DFT results

[HSE06] CuAg2FrS2 [C2/m, no. 12]: volume of the unit cell = 398.1 Å³, number of formula units Z = 2
[PBE] ThCr2Si2-type BaPd2As2 [I4/mmm]: volume of the conventional unit cell = 222.1 Å³, number of atoms in the cell = 10
[r2SCAN] Sn3As8 [I213]: cell volume V (44 atoms) = 1415 Å³, volume per atom = 32.17 Å³
[r²SCAN+rVV10] Sn2TeSe [Pmc21, no. 26]: volume of the unit cell = 240.2 Å³, number of atoms in the cell = 8, volume per atom = 30.03 Å³
[PBEsol] Y2GdScS6 [C2/m]: unit cell volume = 428.0 Å³, number of atoms in the cell = 20
[rev-vdW-DF2] AlPSe3 [R-3]: cell volume (hexagonal axes, Z = 6) = 675.5 Å³, volume per atom = 22.52 Å³
[vdW-DF-cx] AgBa2ReO6 [Fm-3m]: unit cell volume = 598.4 Å³, number of formula units Z = 4
[PBEsol] BeCo2Ta [P4/mmm, no. 123]: cell volume = 44.68 Å³, number of formula units Z = 1
[OFR2] AlPt2TiCa [I-4m2, no. 119]: unit cell volume = 189.7 Å³, number of formula units Z = 2, volume per atom = 18.97 Å³
[SevenNet-0 (machine-learned potential)] CuKC2 [P4/mmm, no. 123]: cell volume V = 92.96 Å³, number of atoms in the cell = 4, volume per atom = 23.24 Å³
[PBEsol] AlZrSe [P4/nmm, no. 129]: unit cell volume (Z = 2) = 115.6 Å³
[PBEsol] α-Ge3N4: volume of the unit cell (Z = 4) = 349.1 Å³